Computed values

Task: estimate the r2SCAN+rVV10 result for Rb2Mn3Se4 (Ibam) (for T = 300 K).
Answer: κ_lat 1.4 W m-1 K-1, isotopically pure lattice thermal conductivity 1.4 W m-1 K-1, lattice contribution to the thermal conductivity with 100 nm grains 1.2 W m-1 K-1, lattice thermal diffusivity 0.96 mm²/s, isochoric heat capacity per unit volume 1.47 MJ/(m³ K) and heat-capacity-weighted anharmonic linewidth (% of frequency) 1.6

Task: estimate the r2SCAN result for yttrium aluminium monoclinic (P21/c) (for T = 600 K).
Answer: κ_lat 1.6 W m-1 K-1, isotopically pure lattice thermal conductivity 1.6 W m-1 K-1, lattice contribution to the thermal conductivity with 100 nm grains 1.5 W m-1 K-1, lattice thermal diffusivity 0.58 mm²/s, isochoric heat capacity per unit volume 2.80 MJ/(m³ K) and heat-capacity-weighted anharmonic linewidth (% of frequency) 6.5

Task: estimate the r2SCAN+U result for Zn2Mn3O8 (P63mc) (at 300 K).
Answer: κL along a 16 W m-1 K-1, κL along b 16 W m-1 K-1 and lattice thermal conductivity κl in the c direction 8.8 W m-1 K-1

Q: What does r2SCAN+rVV10 give for CdSnSbAs (I212121) (at 600 K)?
A: The κL along a is 2.0 W m-1 K-1, the κL along b is 2.1 W m-1 K-1 and the lattice thermal conductivity κl in the c direction is 1.9 W m-1 K-1.

Task: estimate the r2SCAN result for Sr2RhF7 (P21/c) (at 300 K).
Answer: κL along a 1.2 W m-1 K-1, κL along b 1.2 W m-1 K-1 and lattice thermal conductivity κl in the c direction 1.2 W m-1 K-1

Q: What does r2SCAN+rVV10 give for Sr3Ga2Sb4 (C2/c) (for T = 600 K)?
A: The κ_lat is 0.71 W m-1 K-1, the isotopically pure lattice thermal conductivity is 0.71 W m-1 K-1, the lattice contribution to the thermal conductivity with 100 nm grains is 0.62 W m-1 K-1, the lattice thermal diffusivity is 0.56 mm²/s, the isochoric heat capacity per unit volume is 1.27 MJ/(m³ K) and the heat-capacity-weighted anharmonic linewidth (% of frequency) is 4.6.

Task: estimate the r2SCAN result for CdGa4As4Se (R3m) (for T = 600 K).
Answer: κ_lat 5.0 W m-1 K-1, isotopically pure lattice thermal conductivity 5.0 W m-1 K-1, lattice contribution to the thermal conductivity with 100 nm grains 3.6 W m-1 K-1, lattice thermal diffusivity 2.9 mm²/s, isochoric heat capacity per unit volume 1.71 MJ/(m³ K) and heat-capacity-weighted anharmonic linewidth (% of frequency) 2.0

Task: estimate the r2SCAN+U+rVV10 result for KFeBr3 (Pnma) (for T = 300 K).
Answer: κ_lat 0.95 W m-1 K-1, isotopically pure lattice thermal conductivity 0.95 W m-1 K-1, lattice contribution to the thermal conductivity with 100 nm grains 0.83 W m-1 K-1, lattice thermal diffusivity 0.64 mm²/s, isochoric heat capacity per unit volume 1.48 MJ/(m³ K) and heat-capacity-weighted anharmonic linewidth (% of frequency) 4.0